Computed values

crystal, symmetry, case, theory, remark, ε_s, experimental value
Li2YBiTe4, P2/m, -, DFT (PBEsol), -, 39.1, -
barium copper scandium sulfide (BaCuScS₃), "Cmcm, no. 63", -, r2SCAN meta-GGA, -, 17.5, -
calcium tin fluoride (Ca₃SnF₂), "Cmcm, no. 63", +1.6% (001) biaxial strain, r2SCAN+D3(BJ), -, 21.5, -
Mn3WO6, R-3, -, "r2SCAN+U, with HSE06's ε∞", -, 29.5, -
CuGaGeTe₄, "I4̄, no. 82", -, r2SCAN and r2SCAN+rVV10, -, 15.0, -
BaO2, Immm, -, DFT (PBEsol), -, 12.5, "BaO2 (I4/mmm): static permittivity 10.7 (298 K, at 2 MHz)"
Dy2O3, Ia-3, -, r2SCAN meta-GGA, -, 12.8, "static permittivity 13.1 (polycrystal, 298 K)"
ordered Sr₀.₅Ca₀.₅O, "R3̄m, no. 166", -, DFT (PBEsol), -, 17.6, -
wurtzite CuI, P63mc, -, r2SCAN and r2SCAN+rVV10, -, 6.7, CuI (phase not stated): static permittivity 6.5 (4 K)
yttrium vanadium oxide (Y₂V₂O₇), "P1̄, no. 2", -, r2SCAN+U and HSE06, -, 12.9, -
RbO₂Cl, "Cmcm, no. 63", "+1% (001) biaxial strain, out-of-plane dimension fixed", DFT (PBEsol), -, 6.9, -
PdGeS, "Pca2₁, no. 29", -, r2SCAN meta-GGA, -, 29.2, -
potassium thallium tantalum selenide (K₂TlTaSe₄), "I4̄2m, no. 121", -, DFT (PBEsol), -, 12.7, -
NaGaGeSe₄, "I4̄, no. 82", -, DFT (PBEsol), -, 9.2, -
yttrium magnesium chromium oxide (Y₄MgCr₃O₁₂), "P1̄, no. 2", -, PBEsol+U, -, 21.1, -
calcium magnesium selenide (Ca₂MgSe₃), "Immm, no. 71", -, r2SCAN meta-GGA, -, 24.1, -
silver sulfide (Ag₂S₃), "C2/c, no. 15", -, HSE06 hybrid DFT, -, 7.3, -
yttrium magnesium platinum oxide (Y₂MgPtO₆), "P2₁/c, no. 14", -, r2SCAN meta-GGA, -, 15.1, -
SrLa₂Te₂F₄, "I4/mmm, no. 139", -, r2SCAN meta-GGA, doubtful, 15.5, -
lanthanum niobium oxide (La₅Nb₂O₁₂), "C2/m, no. 12", -, r2SCAN and HSE06, -, 20.4, -
Ba2SnPbO6, C2/m, -, r2SCAN meta-GGA, doubtful, 21.9, -
manganese vanadium oxide (Mn₂VO₅), "C2/c, no. 15", -, r2SCAN+U and HSE06, -, 15.0, -
rubidium copper silver selenide (RbCuAg₂Se₂), "C2/m, no. 12", -, DFT (PBEsol), -, 7.9, -
Al₅N₃O₃, "Pmm2, no. 25", -, r2SCAN meta-GGA, -, 6.7, -